{"compound": "Tl2CN2 (thallium carbodiimide)", "space_group": "P-1, #2", "method": "r2SCAN+rVV10", "hole mass 18° off [1−10] [m₀]": 0.44, "hole mass 11° off [11−1] [m₀]": 0.79, "hole mass 24° off [111] [m₀]": 1.6}
{"compound": "Sc2Zr3", "space_group": "R-3m, #166", "method": "DFT-r2SCAN", "Sc 3d PDOS at E_F (states/eV/Sc atom)": 1.03, "Zr 4d PDOS at E_F (states/eV/Zr atom)": 1.28}
{"compound": "FeIr3Zn2", "space_group": "Cmmm", "method": "DFT-r2SCAN", "⟨V_Bader⟩(Fe) [Å3]": 9.1, "⟨V_Bader⟩(Ir) [Å3]": 17.6, "⟨V_Bader⟩(Zn) [Å3]": 9.5}
{"compound": "Cl8PbRb3Tl3", "space_group": "R-3m, #166", "method": "r2SCAN+rVV10", "calculated smallest valence-to-conduction band separation at the same k-point [eV]": 3.87, "calculated electronic band gap E_g with SOC included [eV]": 3.57}
{"compound": "Ag2AuMg3", "space_group": "P-3m1, #164", "method": "DFT-r2SCAN", "CIELAB lightness": 91, "redness (a*)": -4, "b*": -3, "C*_ab": 5}
{"compound": "Co2La5Sb", "space_group": "I4/mcm, #140", "method": "DFT-r2SCAN", "Co spin moment magnitude (with SOC) [Bohr magnetons]": 1.19}
{"compound": "HgLi2Se3SiTe", "space_group": "Cm, #8", "method": "DFT-PBEsol", "⟨d_NN⟩ (Li site, 4-fold coordination) [Å]": 2.554}
{"compound": "HfMoSn2S8", "space_group": "C2/m", "system": "+0.8% biaxial strain in the (001) plane", "method": "PBEsol+DMFT", "largest screened d-shell local moment in the paramagnetic phase [Bohr magnetons]": 1.196, "instantaneous d-shell moment (maximum over sites) [Bohr magnetons]": 2.052}
{"compound": "GaLaSe3", "space_group": "C2/m, #12", "method": "r2SCAN+rVV10", "principal EFG component V_zz at the La site [×10²¹ V/m²]": 7.69, "La-site field-gradient asymmetry parameter": 0.33, "La quadrupolar coupling constant C_Q (absolute value) [MHz]": 38.3, "highest zero-field quadrupole resonance frequency of the La nuclei [MHz]": 8.12, "principal EFG component V_zz at the Ga site [×10²¹ V/m²]": 4.89, "Ga-site field-gradient asymmetry parameter": 0.84}
{"compound": "BeS (beryllium sulfide)", "space_group": "P42/mnm, #136", "method": "rVV10", "remark": "doubtful: it includes the strain energy of another functional's geometry", "ΔH_f [eV atom⁻¹]": -1.15, "observed": "BeS (F-43m): formation enthalpy -55.8 kcal/mol (298 K)"}
{"compound": "CuInS2 (copper indium sulfide)", "space_group": "Pna21, #33", "method": "DFT-r2SCAN", "max. phonon frequency [cm-1]": 338, "highest zone-centre LO frequency [cm-1]": 338, "average phonon frequency ⟨ω⟩ [cm-1]": 189, "Debye temperature θ_D from the average phonon frequency [K]": 364, "largest gap in the phonon spectrum [cm-1]": 87, "vibrational energy at 0 K [meV per atom]": 35.2, "observed": "CuInS2 (I-42d): Debye temperature 273 K (T -> 0 K)"}
{"compound": "As2H7Si2", "space_group": "P-1, #2", "method": "DFT-r2SCAN", "ΔH_f [eV atom⁻¹]": 0.01}
{"compound": "C2MgMnO6", "space_group": "R-3, #148", "method": "DFT-HSE06", "calculated E_g [eV]": 5.55}
{"compound": "Sb4Se3", "space_group": "R-3m, #166", "method": "HSE06+SOC", "thermoelectric power of the undoped crystal parallel to the a axis at 300 K [μV K⁻¹]": 37, "thermoelectric power of the undoped crystal parallel to the a axis at 600 K [μV K⁻¹]": 21, "Seebeck coefficient along c at zero doping and T = 300 K [μV K⁻¹]": 114, "Seebeck coefficient along c at zero doping and T = 600 K [μV K⁻¹]": 55}
{"compound": "LaMgPt", "space_group": "P-62m, #189", "method": "DFT-r2SCAN", "⟨q_Bader⟩(La) [e]": 1.38, "⟨q_Bader⟩(Mg) [e]": 1.36, "⟨q_Bader⟩(Pt) [e]": -2.74}
{"compound": "non-crystalline TaGaOx (Ta:Ga = 63:37)", "method": "r2SCAN+rVV10", "remark": "a learned potential made the glass", "density [g/cm³]": 6.74}
{"compound": "BBrCd2ClKO3", "space_group": "R3, #146", "system": "with the lattice vectors of RbCd2BO3BrCl", "method": "DFT-HSE06", "lowest zone-center optical phonon frequency (negative if imaginary) [cm-1]": 31.31}
{"compound": "antifluorite sodium oxide", "method": "DFT-PBEsol", "lowest zone-center optical phonon frequency (negative if imaginary) [cm-1]": 238.3, "average lattice thermal conductivity at 300 K [W/(m K)]": 8.146, "average κ_L at 300 K (isotopically pure) [W/(m K)]": 8.147}
{"compound": "Ba4Bi2O", "space_group": "I4mm", "method": "r2SCAN+rVV10", "⟨V_Bader⟩(Ba) [Å3]": 30.0, "⟨V_Bader⟩(Bi) [Å3]": 61.0, "⟨V_Bader⟩(O) [Å3]": 17.5}
{"compound": "IrCuIn4", "space_group": "I4/mcm", "method": "DFT-r2SCAN", "reflectivity at 450 nm [%]": 46, "reflectivity at 550 nm [%]": 52, "reflectivity at 633 nm [%]": 60, "reflectivity at 650 nm [%]": 60}
{"compound": "Th2AlH4", "space_group": "I4/mcm", "method": "HSE06+SOC", "electrical conductivity per relaxation time σ/τ of the undoped material at 300 K [×10¹⁸ per Ω m s]": 260, "electrical conductivity per relaxation time σ/τ of the undoped material at 600 K [×10¹⁸ per Ω m s]": 260, "electrical conductivity per relaxation time σ/τ of the undoped material at 900 K [×10¹⁸ per Ω m s]": 260}
{"compound": "Zr3NbAl2C2", "space_group": "P3m1", "method": "DFT (LDA)", "density of states within about 0.2 eV of the Fermi energy [states/eV per atom]": 0.386}
{"compound": "AlHf3N5", "space_group": "C2/m, #12", "method": "DFT-r2SCAN", "density [g/cm³]": 9.77, "decomposition energy (negative if stable) [meV per atom]": 39, "energy of cohesion [eV atom⁻¹]": 6.96}
{"compound": "As2BeGeNa2", "space_group": "P3m1, #156", "method": "DFT-r2SCAN", "electronic band gap at the r2SCAN level without SOC [eV]": 1.36}